Calculated properties

Calculations on Zn2CoO4 [I-42d, #122] with r2SCAN+U yield a volume of the conventional unit cell of 341.3 Å³ and a number of formula units Z of 4.

With r2SCAN+D4, we obtain for NaH2I [P21/m, #11] a cell volume of 191.9 Å³ and a number of atoms in the cell of 8.

With r2SCAN meta-GGA, we obtain for GaAlAsSb [Pmc21, #26] a cell volume V (8 atoms) of 207.4 Å³.

With mBEEF, we obtain for Pd4S [P-421c, #114] a unit cell volume (10 atoms) of 147.0 Å³ and a volume per atom of 14.70 Å³.

With r2SCAN meta-GGA, we obtain for InAlSe2 [R3m, #160] a unit cell volume (hexagonal axes) of 280.2 Å³ and a number of formula units Z of 3.

Calculations on Sr2CuSi2O7 [P-421m, #113] with HSE06 hybrid DFT yield a cell volume V of 335.0 Å³, a number of atoms in the cell of 24 and a volume per atom of 13.96 Å³.

With r2SCAN meta-GGA, we obtain for RbLiSnF6 [P312, #149] a unit cell volume of 150.5 Å³, a number of atoms in the cell of 9 and a volume per atom of 16.72 Å³.

With r2SCAN meta-GGA, we obtain for CoInSn2 [Aea2, #41] a volume of the conventional unit cell of 673.6 Å³ and a number of atoms in the cell of 32.

Calculations on AuB4 [R-3m, #166] with TM yield a unit cell volume (hexagonal axes) of 128.9 Å³, a number of formula units Z of 3 and a volume per atom of 8.597 Å³.

With PET-MAD-S 1.6 (machine-learned potential), we obtain for WSO2 [P4/mmm] a unit cell volume (4 atoms) of 67.62 Å³.

Calculations on GaTaO4 [Pca21, #29] with HSEsol yield a unit cell volume of 230.4 Å³, a number of atoms in the cell of 24 and a volume per atom of 9.600 Å³.

With r2SCAN+rVV10, we obtain for Ir4NiAu [P4/mmm, #123] a conventional cell volume of 84.21 Å³ and a number of formula units Z of 1.